Calculated properties

PET-OMAD-S (machine-learned potential) predicts that AlPb (space group P4/mmm) (remark: doubtful: the cell and its end members may not have kept one structure) has a mixing enthalpy (reference states: Pb and Al, both in space group Fm-3m) of 261.4 meV atom⁻¹.